Calculated properties

Within an optimally tuned hybrid (PBE-based), 2H-CuScO2 [P63/mmc] is found to have a tuned short-range Hartree–Fock exchange fraction of 29.1 % and a Wannier spread Ω of the orbital used for tuning of 0.76 Å².